Simulation summary

1. orthorhombic cobaltous bromide (space group Pnnm): r²SCAN+U crystal density 4.93 g cm⁻³, decomposition energy ΔEd (compound minus competing phases) 69 meV/atom [measured: CoBr2 (hexagonal, P-3m1): density = 4.909 g/cm³ (298 K)]
2. monoclinic InGaAlP3 (space group Cm): GGA-PBE crystal density 3.731 g cm⁻³, average nearest-neighbor distance ⟨dNN⟩ 2.412 Å, a 14.85 Å, b lattice parameter 3.982 Å, c-axis lattice parameter 9.518 Å, β (conventional cell) 105.6 deg